{"compound": "Sc2Au", "space_group": "Pnma", "method": "PBEsol", "G-modulus [GPa]": 32, "elastic modulus [GPa]": 87}
{"compound": "Ca2Zn7Ga", "space_group": "P-4m2", "method": "r2SCAN", "G-modulus [GPa]": 22.2, "elastic modulus [GPa]": 59.6, "lateral contraction ratio ν": 0.34, "density [g/cm³]": 5.43, "bulk modulus [GPa]": 61.4, "universal anisotropy index A^U": 1.6}
{"compound": "PtSeS", "space_group": "P3m1", "method": "r²SCAN+rVV10", "G-modulus [GPa]": 34, "elastic modulus [GPa]": 82}
{"compound": "SrYZr₈C₃N₇", "space_group": "P2/m", "method": "PBEsol", "G-modulus [GPa]": 162, "elastic modulus [GPa]": 393}
{"compound": "Sr₂AuSi₃", "space_group": "Fmmm", "method": "r2SCAN", "G-modulus [GPa]": 53, "elastic modulus [GPa]": 126}
{"compound": "LaWFe₁₁", "space_group": "Imm2", "method": "r2SCAN", "G-modulus [GPa]": 70.7, "elastic modulus [GPa]": 180, "lateral contraction ratio ν": 0.27, "density [g/cm³]": 8.65, "bulk modulus [GPa]": 131, "universal anisotropy index A^U": 0.09}
{"compound": "CaIr₃Ga₂", "space_group": "P6/mmm", "method": "r2SCAN", "G-modulus [GPa]": 83.7, "elastic modulus [GPa]": 216, "lateral contraction ratio ν": 0.29, "density [g/cm³]": 12.2, "bulk modulus [GPa]": 172, "universal anisotropy index A^U": 0.04}
{"compound": "YScPtAu", "space_group": "P4mm", "method": "r2SCAN", "G-modulus [GPa]": 35.0, "elastic modulus [GPa]": 95.4, "lateral contraction ratio ν": 0.36, "density [g/cm³]": 10.8, "bulk modulus [GPa]": 117, "universal anisotropy index A^U": 0.04}